Calculated properties

Sb2Se3 in Pnma, two-dimensional (2D) nanosheet, 3 layers by PET-OMAD-S+D3(BJ) (machine-learned potential) → cleavage energy 0.8 J/m²
CdI2-type TiTe2, two-dimensional (2D) nanosheet, 1 layer by rev-vdW-DF2 → cleavage energy 0.4 J/m²
ordered SnS0.5Se0.5 in Pmc21, two-dimensional (2D) nanosheet, 1 layer by rev-vdW-DF2 → cleavage energy 0.5 J/m²
monoclinic GaTe, two-dimensional (2D) nanosheet, 2 layers by PBE+D3(BJ) → cleavage energy 0.6 J/m²
ordered BiSbSe1.5Te0.5S in Pm, two-dimensional (2D) nanosheet, 2 layers by PBE+D3(BJ) → cleavage energy 0.4 J/m²
As2Se3 in P21/c, two-dimensional (2D) nanosheet, 1 layer by PBE+D3 → cleavage energy 0.3 J/m²
TaWS4 in Cm, two-dimensional (2D) nanosheet, 1 layer by LDA → cleavage energy 0.4 J/m²
TaNbS2Se2 in C2/m, sheet, 1 layer by PBE+D3(BJ) → cleavage energy 0.5 J/m²
TiSn2S6 in C2/m, sheet, 1 layer by PBE+D3(BJ) → cleavage energy 0.4 J/m²
romarchite (SnO), two-dimensional (2D) nanosheet, 1 layer by PBE+D3(BJ) → cleavage energy 0.5 J/m²
HfSSe in P2/m, two-dimensional (2D) nanosheet, 1 layer by SevenNet-0+D3(BJ) (machine-learned potential) → cleavage energy 0.4 J/m²
WSeTe in P-3m1, two-dimensional (2D) nanosheet, 3 layers by r2SCAN+D3(BJ) → cleavage energy 0.5 J/m²
NbSnS4 in P2/m, two-dimensional (2D) nanosheet, 1 layer by PBE+D3(BJ) → cleavage energy 0.4 J/m²
PbO in Pmn21, sheet, 2 layers by rev-vdW-DF2 → cleavage energy 0.3 J/m²
ordered Hf0.5Zr0.5S2 in P2/m, two-dimensional (2D) nanosheet, 3 layers by PBE+D3(BJ) → cleavage energy 0.4 J/m²
NbS2Cl2 in C2/m, two-dimensional (2D) nanosheet, 2 layers by PBE+D3(BJ) → cleavage energy 0.3 J/m²